First-principles data

Q: What does r2SCAN+U, at 300 K with vibrations give for V₄Th₂SrBaO₁₂ in Pm?
A: The finite-temperature volume V at 300 K (r²SCAN+U, vibrations included) is 12.43 Å³ per atom.